Simulation summary

Compound & Symmetry & Method & Result \\
\hline
CaMgTe2 & R-3m & PET-OMAD-S (machine-learned potential) & cell volume (hexagonal axes, Z = 3) 339.6 Å³; volume per atom 28.30 Å³ \\
ordered NiGe$_{0.5}$Si$_{0.5}$ & Pmn2$_{1}$ & PET-OMat-S (machine-learned potential) & unit cell volume (8 atoms) 102.9 Å³ \\
SrV$_{4}$O$_{10}$ & P$\bar{1}$ & r2SCAN+U & cell volume V (Z = 2) 385.5 Å³ \\
LiAsTeO6 & P-31c & r²SCAN & unit cell volume 200.7 Å³; number of atoms in the cell 18; volume per atom 11.15 Å³ \\
HgCd$_{3}$Zn$_{2}$Te$_{2}$Se$_{4}$ & Pm & r2SCAN+rVV10 & unit cell volume (Z = 1) 339.1 Å³ \\
Sr$_{2}$Si$_{5}$N$_{8}$ & Pmn2$_{1}$ & r²SCAN & unit-cell volume (30 atoms) 363.6 Å³; volume per atom 12.12 Å³ \\
Sr$_{5}$Y$_{2}$Pd$_{17}$ & Cmm2 & r²SCAN & unit cell volume 932.2 Å³; number of atoms in the cell 48 \\
Ge & I4/mmm & GFN1-xTB (tight binding) & cell volume 204.0 Å³; number of atoms in the cell 8 \\
pyrite-type RhSe2 & Pa-3 & vdW-DF3-opt2 & conventional cell volume 221.3 Å³; number of formula units Z 4 \\
RuPt2PdSi4 & Pm & r²SCAN & volume of the conventional unit cell 117.3 Å³; number of atoms in the cell 8 \\
β-SnSe & - & rVV10 & volume of the unit cell (8 atoms) 225.6 Å³ \\
Cu$_{2}$SiS$_{3}$ & Imm2 & PBEsol+D3 & volume of the unit cell (Z = 2) 202.9 Å³ \\
L-Mg$_{2}$NF & - & LAK & unit cell volume (16 atoms) 174.5 Å³ \\
Ca2HgF6 & Immm & r²SCAN & conventional cell volume 247.0 Å³; number of atoms in the cell 18 \\
TaNb3As2P2 & Cm & PET-OMat-S (machine-learned potential) & conventional cell volume 271.0 Å³; number of formula units Z 2 \\
ordered W$_{0.75}$Mo$_{0.25}$ & Ama2 & r²SCAN & volume of the conventional unit cell (16 atoms) 257.1 Å³ \\
Fe4CoAl2 & R-3m & vdW-DF2 & unit cell volume (hexagonal axes, 21 atoms) 259.0 Å³; volume per atom 12.33 Å³ \\
Tl$_{3}$GaS$_{3}$ & P2$_{1}$/c & optB86b-vdW & conventional cell volume 748.4 Å³; number of formula units Z 4 \\
CaO & - & r²SCAN & unit cell volume (Z = 4) 110.0 Å³ \\
pyrite-type ZnSe$_{2}$ & Pa$\bar{3}$ & r²SCAN & unit cell volume (Z = 4) 250.9 Å³; volume per atom 20.91 Å³ \\
Ga$_{4}$P$_{3}$As & Amm2 & PET-MAD-S 1.6+D3(BJ) (machine-learned potential) & volume of the conventional unit cell 328.4 Å³; number of formula units Z 2 \\
Cd2Hg2SeTe3 & P3m1 & MACE-MPA-0 (machine-learned potential) & unit cell volume (8 atoms) 283.2 Å³ \\
Ru2CuAl & I-4m2 & GGA-PBEsol & unit-cell volume 104.0 Å³; number of atoms in the cell 8 \\
U7Pb2B10 & P-3m1 & GGA-PBE & unit cell volume 264.5 Å³; number of formula units Z 1 \\
K6Li5TlBa5Zn6GeF36 & Cm & r²SCAN & cell volume (Z = 2) 1622 Å³ \\
La$_{2}$YBiO$_{4}$Te$_{2}$ & Amm2 & MACE-MPA-0 (machine-learned potential) & volume of the unit cell (Z = 2) 424.7 Å³ \\
TiRhNiAl & F-43m & r²SCAN & volume of the conventional unit cell 214.0 Å³; number of formula units Z 4 \\
Sn3GeC4 & Amm2 & SevenNet-l3i5 (machine-learned potential) & conventional cell volume 250.2 Å³; number of formula units Z 2; volume per atom 15.64 Å³ \\
Hf2ZrSiO8 & Pmm2 & SevenNet-0 (machine-learned potential) & cell volume (Z = 1) 129.4 Å³ \\
Sc2AlB6 & P6/mmm & r²SCAN & unit cell volume (Z = 1) 85.05 Å³; volume per atom 9.450 Å³ \\
K$_{3}$AgC$_{4}$N$_{4}$ & R3c & r²SCAN & unit cell volume (hexagonal axes) 1464 Å³; number of formula units Z 6 \\
NiIr3Co4 & C222 & PET-OMat-S (machine-learned potential) & unit-cell volume (16 atoms) 196.0 Å³; volume per atom 12.25 Å³ \\